Simulation summary

At the r2SCAN+rVV10 level, R3c BiFeO3 (11-20) covered by Fm-3m Au (110) shows a shortest distance across the interface of 2.22 Å.
According to r2SCAN+rVV10, P63/mmc PtSn(10-11) on R-3c TeO3(11-20) has a shortest distance across the interface of 2.05 Å and an interface dipole barrier of -2.09 eV.